{"compound": "BaIn2Te4", "space_group": "Cccm, No. 66", "method": "AMSET (on r2SCAN's bands)", "electron mobility in the photodiode [cm²/(V s)]": 92.0, "mobility μp of holes in the photodiode material [cm²/(V s)]": 17.6}
{"compound": "Mg2SnGeSb4", "space_group": "I-4, No. 82", "system": "wavelength: 850, thickness: 1000, diameter: 20, bias: 1, gap: HSE06, bands: hse06", "method": "AMSET (on HSE06's bands)", "electron mobility in the photodiode [cm²/(V s)]": 2528.3, "mobility μp of holes in the photodiode material [cm²/(V s)]": 448.7}
{"compound": "Ba6BiP3", "space_group": "P21/m", "method": "AMSET (on r2SCAN's bands)", "electron mobility in the photodiode [cm²/(V s)]": 22.8, "mobility μp of holes in the photodiode material [cm²/(V s)]": 17.1}